First-principles data

Q: What does optPBE-vdW give for CuFePd2 [P4/mmm] (remark: other calculations of this phase find no net moment)?
A: The net magnetisation is 3.50 μB per formula unit.

Task: estimate the r²SCAN result for Li2Mn3AlO8 [P2/c] (remark: another spin order may be lower).
Answer: total magnetic moment 10.00 μB/formula unit

Q: What does r²SCAN+U give for Cu15FeLu16O48 [P1] (remark: the magnetic order is undecided)?
A: The magnetic moment per formula unit is 0.00 μB.

Q: What does r²SCAN give for In5Ti3 [Cmmm]?
A: The total spin moment per formula unit is 0.00 μB.